Simulation summary

## cubic YCr3Ti4O12 (Im-3, no. 204)
r2SCAN+U results
unit cell volume (40 atoms): 420.4 Å³
volume per atom: 10.51 Å³

## monoclinic Sn2HgO2Cl2 (C2/m, no. 12)
DFT-PBEsol results
unit cell volume (Z = 2): 296.4 Å³

## monoclinic MoW5Ir4Ni2 (Cm, no. 8)
MACE-MPA-0 (machine-learned potential) results
cell volume (24 atoms): 348.0 Å³

## tetragonal CoNiSnSi (P4mm, no. 99)
DFT (LDA) results
unit cell volume (4 atoms): 52.79 Å³